1. Ir2PtPd2Ni3Si4 in Pm: optB86b-vdW (remark: doubtful: it includes the strain energy of another functional's geometry) enthalpy of formation -0.54 eV/atom